First-principles data

VOCl [Pmmn] was studied in r²SCAN+U+rVV10 (remark: in its own antiferromagnetic order), where its magnetic moment per formula unit equals 0.00 μB.